DFT results

With DFT-r2SCAN, we obtain for MgTi [P4/nmm] an ε′(633 nm) of -1.0 and an optical dielectric constant (imaginary part, 633 nm) of 32.

Calculations on BaIrO4 [No. 2] with DFT-r2SCAN yield a C45 of 4.2 GPa, a C46 of -1.5 GPa and a C56 of 5.4 GPa.

With r²SCAN+U and HSE06, we obtain for LiUO3 [No. 161] a total (electronic + ionic) dielectric constant of 24.7.

With DFT-PBEsol, we obtain for scheelite-type LuVO4 [I41/a] (+1% biaxial strain in the (110) plane, other dimensions held) a lowest ω_opt(Γ) (< 0 if imaginary) of 105.4 cm^-1, an ε_∞ (isotropic average) of 5.270 and a mean long-wavelength refractive index of 2.296.

With DFT-r2SCAN, we obtain for Rh3Zn7 [No. 12] a reflectivity (450 nm) of 41 %, a reflectivity (550 nm) of 48 %, a reflectivity (633 nm) of 54 % and a reflectivity (650 nm) of 55 %.

With r²SCAN+U+rVV10, we obtain for Cs2GaTiI6 [No. 71] a formation energy relative to the convex hull of 67 meV/atom, a density of 4.59 g/cm3 and a ΔE_f with SOC of -1.149 eV/atom.

Calculations on Fe3RhIr3 [No. 176] with DFT-r2SCAN yield a n(Fe 3d) per atom summed over filled states of 6.5, an occupied Fe 3d band center relative to the Fermi level of -3.54 eV, a n(Rh 4d) per atom summed over filled states of 8.4, an occupied Rh 4d band center relative to the Fermi level of -3.08 eV, a n(Ir 5d) per atom summed over filled states of 8.0 and an occupied Ir 5d band center relative to the Fermi level of -3.67 eV.

Calculations on a Si vacancy in CaMg3SiN4 [No. 88] with r²SCAN with HSE06 band edges (remark: further charges may be stable) yield a zero-phonon line for hole capture in charge state -1 of 1.91 eV, a relaxation energy for hole capture in charge state -1 of 0.85 eV, a mean phonon energy of the q → q + 1 hole-capture transition with q = -1 of 60 meV, a lower bound on the HR factor for hole capture at charge -1 of 14.3, a classical nonradiative hole-trapping barrier (defect charge -1 before capture) of 0.33 eV and an emission peak energy for radiative hole capture in charge state -1 of 1.06 eV.

Calculations on CaB8O11(OH)4 [No. 4] with DFT-r2SCAN yield a bulk modulus B_0 of 36 GPa.

Calculations on CaSn2F11 [No. 72] with DFT-r2SCAN yield an average net Bader charge per Ca atom of 1.77 e, an average net Bader charge per Sn atom of 2.87 e and an average net Bader charge per F atom of -0.68 e.

Calculations on the (110) surface of LaCrO3 [Pm-3m] (ending in half a plane of O over LaCrO) with r²SCAN+U yield a magnetic moment within the atomic spheres of the uppermost Cr atoms of 2.25 Bohr magnetons.

Calculations on CaPtSi3 [No. 107] with r²SCAN+SOC (remark: The undoped crystal's own electrons and holes change the coefficient by 10 μV/K or more up to 10²¹ per cm³ at 300 K, up to 10²¹ at 600 K and up to 10²¹ at 900 K, and the second set's often at heavier doping and lower temperature too. Those values, of which some even have their sign reversed, hang on the overlap, and on giving electrons and holes the same relaxation time) yield an undoped electrical conductivity over relaxation time along the a axis at room temperature of 450 ×10¹⁸ per Ω m s, an undoped electrical conductivity over relaxation time along the a axis at 600 K of 450 ×10¹⁸ per Ω m s, an undoped electrical conductivity over relaxation time along the a axis at 900 K of 450 ×10¹⁸ per Ω m s, a ratio of c-axis electrical conductivity to relaxation time at room temperature without doping of 350 ×10¹⁸ per Ω m s, a ratio of c-axis electrical conductivity to relaxation time at 600 K without doping of 350 ×10¹⁸ per Ω m s and a ratio of c-axis electrical conductivity to relaxation time at 900 K without doping of 350 ×10¹⁸ per Ω m s.

With DFT-r2SCAN, we obtain for BaPdO2 [Cmcm] a Frohlich constant for electrons of 3.82, an electron polaron binding energy of 153 meV and an effective LO phonon energy ħω_LO of 38 meV.

With DFT-r2SCAN, we obtain for Sr2RhPaO6 [No. 225] an electron DOS effective mass of 45 m_e, a N_C (300 K) of 7.6e+21 cm⁻³, a spacing of the two lowest CBs of 0.19 eV, an effective hole mass of 1.6 m_e, a hole density-of-states effective mass of 9.4 m_e and a hole effective density of states (Nv) at room temperature of 7.3e+20 cm⁻³.

Calculations on BaPtAs2 [No. 63] with r²SCAN+rVV10 yield a density of 8.65 g/cm3, an energy above the convex hull of competing phases of 13 meV/atom, a cohesive energy of the solid of 4.60 eV/atom and a DOS at E_F of 0.31 per eV per atom.

With DFT-r2SCAN, we obtain for Pd12In3Ga [P4/mmm] a reflectivity (450 nm) of 59 %, a reflectivity (550 nm) of 67 %, a reflectivity (633 nm) of 68 % and a reflectivity (650 nm) of 67 %.

With r²SCAN+U, we obtain for ZnScMo3O8 [No. 9] a Pugh's ratio B/G of 3.04, a P-wave velocity V_P of 6.21 km/s, a v_t of 2.97 km/s, an average sound velocity of 3.34 km/s, a Debye characteristic temperature of 432 K and a κ_min of 1.3 W/m-K.

Calculations on AgSc2O2(PO4) [No. 2] with r²SCAN+rVV10 yield a V/N of 13.1 Å^3/atom.

Calculations on antisite As on the P sublattice in ordered MgSiAs1.5P0.5 [No. 5] (defect formation energy minimized over growth conditions) with r²SCAN with HSE06 band edges yield a defect formation energy E^f for a mid-gap Fermi level of 0.01 eV.

Calculations on LiCuPaS3 [No. 11] with DFT-r2SCAN yield a magnetization M of 0.00 μ_B/atom.

With DFT-r2SCAN, we obtain for GaAlO3 [R32] a largest ω_LO among the polar modes of 812 cm^-1.

Calculations on cubic aluminum arsenide (110) grown on monoclinic zirconium trisulfide (001) with r²SCAN+rVV10 with HSE06 band edges yield a valence band step from ZrS3 to AlAs of 0.18 eV and a conduction band step from ZrS3 to AlAs of 0.19 eV.

Calculations on Ca2Pt2Si [No. 15] with DFT-r2SCAN (remark: metallic, and in good metals electrons carry most of the heat) yield a Pugh's ratio B/G of 2.15, a P-wave velocity V_P of 4.23 km/s, a v_t of 2.27 km/s, an average sound velocity of 2.53 km/s, a Debye characteristic temperature of 275 K and a κ_min of 0.65 W/m-K.

Calculations on the Zn self-interstitial in Zn3Mo2O9 [No. 11] (defect formation energy minimized over growth conditions) with r²SCAN with HSE06 band edges (remark: further charges may be stable) yield a defect formation energy E^f for a mid-gap Fermi level of 1.29 eV.

Calculations on the (100) surface of Rb2TiCl4Br2 [I4/mmm] (3.6 Å film) with HISS yield a calculated lowest direct band-gap energy E_dir of 3.856 eV.

With DFT-HSE06, we obtain for W incorporated on the Zr sublattice in zirconia [No. 137] an emission FWHM at room temperature for hole capture in charge state +1 of 0.74 eV.

With PBE0, we obtain for P on Si's site next to interstitial H in alpha-quartz SiO2 [P3221] an association energy (positive means attraction) for P(Si)⁺¹ + H(i)⁻¹ → (P(Si)-H(i))⁰ of 2.14 eV.

With DFT-r2SCAN, we obtain for Gd5Ge3C [No. 193] a magnetization M of 0.00 μ_B/atom.

Calculations on the (010) surface of Cu2ZnGeTeS3 [Cm] (ending in S over Cu) with DFT-r2SCAN yield a Δz of surface S (positive away from the slab center) of 0.04 Å.

With r²SCAN with HSE06 band edges, we obtain for N incorporated on the O sublattice in Bi6HfO8(PO4)2 [No. 5] (2b site (0, 0.76, 0.5), under growth conditions most favorable to the defect) (remark: further charges may be stable) a defect formation energy at the valence band maximum (q = +3) of -1.50 eV, a defect formation energy at the valence band maximum (q = 0) of 3.56 eV and a defect formation energy at the valence band maximum (q = -1) of 4.77 eV.

Calculations on amorphous Pb46Ga40Te14 oxide with r²SCAN+rVV10 (remark: a learned potential made the glass; this method failed its lab check; its conductivities tend to be low) yield a κ_AF(300 K) of 0.389 W/m-K and a thermal diffusivity (300 K) of 0.197 mm²/s.

With r²SCAN+rVV10, we obtain for the molybdenum disilicide-type molybdenum disilicide (001)/copper(001) interface an interfacial work of separation of 3.43 J/m2, a W_adh (upper limit 2 × metal surface energy) of 3.43 J/m2, an equilibrium contact angle of 46 ° and an interfacial separation of 1.56 Å.